Computed values

Crystal  Space group  observed  Method  Result
Y5PdAg4  P4/mmm  -  r2SCAN meta-GGA  distance to the convex hull 9 meV per atom; crystal binding energy relative to isolated atoms 4.05 eV atom⁻¹; D(EF) 0.60 per eV per atom; γ_band 14.2 mJ/(mol K²); ρ 6.99 g/cm^3
Rb2U2VSe6  C2/m  -  r2SCAN+rVV10  distance to the convex hull 20 meV per atom; crystal binding energy relative to isolated atoms 4.63 eV atom⁻¹; D(EF) 0.19 per eV per atom; γ_band 5.0 mJ/(mol K²); ρ 5.70 g/cm^3; spin-orbit-corrected formation energy per atom -1.471 eV atom⁻¹
Li2Nb2OsIrGa2  P-4m2  -  r2SCAN meta-GGA  distance to the convex hull 0.0 meV per atom; crystal binding energy relative to isolated atoms 5.12 eV atom⁻¹; D(EF) 0.56 per eV per atom; γ_band 10.64 mJ/(mol K²); ρ 10.38 g/cm^3; spin-orbit-corrected formation energy per atom -0.496 eV atom⁻¹
SrMgAgSi2  I-4m2  -  r2SCAN meta-GGA  distance to the convex hull 10 meV per atom; crystal binding energy relative to isolated atoms 3.52 eV atom⁻¹; D(EF) 0.21 per eV per atom; γ_band 2.45 mJ/(mol K²); ρ 4.35 g/cm^3
Rh2ZrSi  Cmcm  -  r2SCAN meta-GGA  distance to the convex hull 22 meV per atom; crystal binding energy relative to isolated atoms 6.34 eV atom⁻¹; D(EF) 0.52 per eV per atom; γ_band 4.88 mJ/(mol K²); ρ 8.80 g/cm^3
YScP2  P4/mmm  -  r2SCAN meta-GGA  distance to the convex hull 55 meV per atom; crystal binding energy relative to isolated atoms 5.46 eV atom⁻¹; D(EF) 0.09 per eV per atom; γ_band 0.84 mJ/(mol K²); ρ 3.87 g/cm^3
SrPtSn2  Immm  -  r2SCAN meta-GGA  distance to the convex hull 10 meV per atom; crystal binding energy relative to isolated atoms 4.30 eV atom⁻¹; D(EF) 0.35 per eV per atom; γ_band 3.32 mJ/(mol K²); ρ 8.48 g/cm^3; spin-orbit-corrected formation energy per atom -0.783 eV atom⁻¹
Ti4O5  I4/m  -  r2SCAN meta-GGA  distance to the convex hull 56 meV per atom; crystal binding energy relative to isolated atoms 6.61 eV atom⁻¹; D(EF) 0.39 per eV per atom; γ_band 8.28 mJ/(mol K²); ρ 5.00 g/cm^3
La8N5  C2/m  -  r2SCAN meta-GGA  distance to the convex hull 57 meV per atom; crystal binding energy relative to isolated atoms 5.40 eV atom⁻¹; D(EF) 0.63 per eV per atom; γ_band 19.2 mJ/(mol K²); ρ 6.55 g/cm^3
La2MgIn  Pmmm  -  r2SCAN meta-GGA  distance to the convex hull 38 meV per atom; crystal binding energy relative to isolated atoms 3.38 eV atom⁻¹; D(EF) 0.84 per eV per atom; γ_band 7.88 mJ/(mol K²); ρ 5.61 g/cm^3
Sc5CP2  Pbam  -  r2SCAN meta-GGA  distance to the convex hull 24 meV per atom; crystal binding energy relative to isolated atoms 5.40 eV atom⁻¹; D(EF) 0.58 per eV per atom; γ_band 10.88 mJ/(mol K²); ρ 3.63 g/cm^3
Ba2ZnGaN  P2_1/m  -  r2SCAN+rVV10  distance to the convex hull 96 meV per atom; crystal binding energy relative to isolated atoms 3.28 eV atom⁻¹; D(EF) 0.42 per eV per atom; γ_band 4.95 mJ/(mol K²); ρ 5.21 g/cm^3
Y4Rh2Zn  P4/mmm  -  r2SCAN meta-GGA  distance to the convex hull 83 meV per atom; crystal binding energy relative to isolated atoms 4.70 eV atom⁻¹; D(EF) 0.81 per eV per atom; γ_band 13.37 mJ/(mol K²); ρ 6.38 g/cm^3
NiPtCu6  P4/mmm  -  r2SCAN meta-GGA  distance to the convex hull 30 meV per atom; crystal binding energy relative to isolated atoms 4.27 eV atom⁻¹; D(EF) 0.46 per eV per atom; γ_band 8.72 mJ/(mol K²); ρ 11.14 g/cm^3; spin-orbit-corrected formation energy per atom -0.050 eV atom⁻¹
TiMnCoGa  Pmmm  -  r2SCAN meta-GGA  distance to the convex hull 114 meV per atom; crystal binding energy relative to isolated atoms 4.17 eV atom⁻¹; D(EF) 0.27 per eV per atom; γ_band 2.56 mJ/(mol K²); ρ 7.32 g/cm^3
BaPd5Ge2  Immm  -  r2SCAN meta-GGA  distance to the convex hull 21 meV per atom; crystal binding energy relative to isolated atoms 4.39 eV atom⁻¹; D(EF) 0.47 per eV per atom; γ_band 8.88 mJ/(mol K²); ρ 9.07 g/cm^3
Nd2Pd3Ge5  Ibam  density = 8.601 g/cm³ (U2Co3Si5 type, single crystal, X-ray density, single-crystal X-ray diffraction)  r2SCAN meta-GGA  distance to the convex hull 0.0 meV per atom; D(EF) 0.29 per eV per atom; γ_band 6.9 mJ/(mol K²); ρ 8.46 g/cm^3
Sr2NiRhGa4  Amm2  -  r2SCAN meta-GGA  distance to the convex hull 41 meV per atom; crystal binding energy relative to isolated atoms 3.70 eV atom⁻¹; D(EF) 0.46 per eV per atom; γ_band 8.64 mJ/(mol K²); ρ 6.18 g/cm^3
LaAg3Al  I4mm  -  r2SCAN meta-GGA  distance to the convex hull 86 meV per atom; crystal binding energy relative to isolated atoms 3.46 eV atom⁻¹; D(EF) 0.69 per eV per atom; γ_band 8.10 mJ/(mol K²); ρ 7.41 g/cm^3
Ag2Au5Al3  C2/c  -  r2SCAN meta-GGA  distance to the convex hull 36 meV per atom; crystal binding energy relative to isolated atoms 3.61 eV atom⁻¹; D(EF) 0.23 per eV per atom; γ_band 5.4 mJ/(mol K²); ρ 12.63 g/cm^3; spin-orbit-corrected formation energy per atom -0.266 eV atom⁻¹
YNb2Fe9  R-3m  -  r2SCAN meta-GGA  distance to the convex hull 7 meV per atom; crystal binding energy relative to isolated atoms 4.93 eV atom⁻¹; D(EF) 0.59 per eV per atom; γ_band 16.7 mJ/(mol K²); ρ 7.68 g/cm^3
K3CuAu2Cl9  P-3m1  -  r2SCAN+rVV10  distance to the convex hull 45 meV per atom; crystal binding energy relative to isolated atoms 3.01 eV atom⁻¹; D(EF) 0.17 per eV per atom; γ_band 6.1 mJ/(mol K²); ρ 4.09 g/cm^3; spin-orbit-corrected formation energy per atom -1.255 eV atom⁻¹
CeZn3  Pnma  -  r2SCAN meta-GGA  distance to the convex hull 6 meV per atom; crystal binding energy relative to isolated atoms 2.43 eV atom⁻¹; D(EF) 0.94 per eV per atom; γ_band 8.80 mJ/(mol K²); ρ 7.24 g/cm^3
Mg4Ni2GaAl  P-6m2  -  r2SCAN meta-GGA  distance to the convex hull 74 meV per atom; crystal binding energy relative to isolated atoms 3.06 eV atom⁻¹; D(EF) 0.32 per eV per atom; γ_band 5.92 mJ/(mol K²); ρ 3.90 g/cm^3